Calculated properties

Crystal & Symmetry & Method & Result \\
\hline
Ba₃O₂ & I4₁md, tetragonal & r2SCAN+rVV10 & E_coh 4.65 eV/atom; density 4.05 g/cm³ \\
NpY₃Rb₃S₈ & R3̄m, rhombohedral & r2SCAN+rVV10 & E_coh 5.10 eV/atom; density 3.92 g/cm³; heat of formation with spin-orbit effects included -2.113 eV/atom \\